First-principles data

r²SCAN+rVV10 predicts that C28H28Cl6Fe2N4O2S2 (space group P-1) has an avg. Bader charge (N) of -1.30 e, an avg. Bader charge (H) of 0.15 e, an avg. Bader charge (Fe) of 0.84 e, an avg. Bader charge (C) of 0.11 e, an avg. Bader charge (O) of -1.23 e and an avg. Bader charge (S) of -0.03 e.

r²SCAN+rVV10 gives C14H17NO2 (space group P2_1) an avg. Bader charge (C) of 0.21 e, an avg. Bader charge (H) of 0.04 e, an avg. Bader charge (O) of -1.17 e and an avg. Bader charge (N) of -1.26 e.

r²SCAN+rVV10 gives barium gallium antimonide (Ba2GaSb2) (space group Ibam) an avg. Bader charge (Ba) of 1.28 e, an avg. Bader charge (Ga) of 0.04 e and an avg. Bader charge (Sb) of -1.30 e.

DFT (r2SCAN) predicts that Ti6IrBi2 intermetallic (space group P-62m) has an avg. Bader charge (Ti) of 1.07 e, an avg. Bader charge (Ir) of -2.97 e and an avg. Bader charge (Bi) of -1.71 e.

DFT (r2SCAN) gives BaSnGe (space group P3m1) an avg. Bader charge (Ba) of 1.23 e, an avg. Bader charge (Sn) of -0.37 e and an avg. Bader charge (Ge) of -0.85 e.

DFT (r2SCAN) predicts that Ti3Mo2In (space group P4/mmm) has an avg. Bader charge (Ti) of 1.09 e, an avg. Bader charge (Mo) of -1.22 e and an avg. Bader charge (In) of -0.82 e.

DFT (r2SCAN) predicts that Zn2Ga3Al2 intermetallic (space group Immm) has an avg. Bader charge (Zn) of -0.02 e, an avg. Bader charge (Ga) of -0.60 e and an avg. Bader charge (Al) of 0.93 e.

DFT (r2SCAN) predicts that Cs3U2O6(AsO4) (space group C2/c) has an avg. Bader charge (Cs) of 0.90 e, an avg. Bader charge (U) of 3.01 e, an avg. Bader charge (As) of 2.82 e and an avg. Bader charge (O) of -1.15 e.